{"formula": "Co3Pd", "sg": "Pm-3m", "xc": "PBEsol+DMFT", "Sommerfeld constant [mJ/(mol K²)]": 121.88}
{"formula": "Nb2PdSi2", "sg": "Immm", "case": "uniaxial strain ∥ [100]: -0.75%", "xc": "PBEsol+DMFT", "Sommerfeld constant [mJ/(mol K²)]": 4.275}
{"formula": "MnS6V2", "sg": "C2/m", "xc": "PBEsol+DMFT", "Sommerfeld constant [mJ/(mol K²)]": 28.881}
{"formula": "C5MoSi2Ti2", "sg": "P3m1", "xc": "PBEsol+DMFT", "Sommerfeld constant [mJ/(mol K²)]": 6.83}
{"formula": "MoRuNi", "sg": "P21/m", "xc": "PBEsol+DMFT", "Sommerfeld constant [mJ/(mol K²)]": 7.212}
{"formula": "Ga2MnO8Sb", "sg": "Cmmm", "xc": "PBEsol+DMFT", "Sommerfeld constant [mJ/(mol K²)]": 21.54}
{"formula": "AuNb", "sg": "P4/mmm", "case": "-1% (001) biaxial strain", "xc": "PBEsol+DMFT", "Sommerfeld constant [mJ/(mol K²)]": 5.234}
{"formula": "CuMg2Ni", "sg": "Fm-3m", "xc": "PBEsol+DMFT", "Sommerfeld constant [mJ/(mol K²)]": 4.320}
{"formula": "HfMoS6Zr", "sg": "P-31m", "xc": "PBEsol+DMFT", "Sommerfeld constant [mJ/(mol K²)]": 12.087}
{"formula": "InNi2Pd", "sg": "P4/mmm", "case": "+1% (001) biaxial strain", "xc": "PBEsol+DMFT", "Sommerfeld constant [mJ/(mol K²)]": 28.840}
{"formula": "CrNb2Ru3", "sg": "R-3m", "xc": "PBEsol+DMFT", "Sommerfeld constant [mJ/(mol K²)]": 14.250}
{"formula": "Fe7W6", "sg": "R-3m", "xc": "PBEsol+DMFT", "Sommerfeld constant [mJ/(mol K²)]": 90.09}
{"formula": "Mn23C6", "sg": "Fm-3m", "case": "at 4.5 GPa", "xc": "PBEsol+DMFT", "Sommerfeld constant [mJ/(mol K²)]": 155.64}
{"formula": "FeGaIrTi", "sg": "F-43m", "case": "(110) surface plane, 6.3 Å thin film", "xc": "PBEsol+DMFT", "Sommerfeld constant [mJ/(mol K²)]": 25.040}
{"formula": "Mo2TaW2", "sg": "R-3m", "xc": "PBEsol+DMFT", "Sommerfeld constant [mJ/(mol K²)]": 5.435}
{"formula": "CuRu", "case": "(11-20) thin film, thickness ~8 Å, Ir replacing the outermost Ru atoms", "xc": "PBEsol+DMFT", "remark": "doubtful: differences from other cells or methods may come from unequal k-meshes, smearings or other settings", "Sommerfeld constant [mJ/(mol K²)]": 7.642}